| Crystal | Space group | Theory | Result |
|---|---|---|---|
| Cs2NaSb2Sn | Ibam, no. 72 | r2SCAN+rVV10 | ε_2 at 0.5 eV excluding the intraband (Drude) term 0.06; ε_2 at 0.75 eV excluding the intraband (Drude) term 0.15; ε_2 at 1 eV excluding the intraband (Drude) term 0.26; ε_2 at 1.25 eV excluding the intraband (Drude) term 2.9; ε_2 at 1.5 eV excluding the intraband (Drude) term 11; ε_2 at 2 eV excluding the intraband (Drude) term 6.8 |
| C15 Cr2Ti | - | r2SCAN | ε_2 at 3 eV excluding the intraband (Drude) term 20; ε_2 at 5 eV excluding the intraband (Drude) term 9.2 |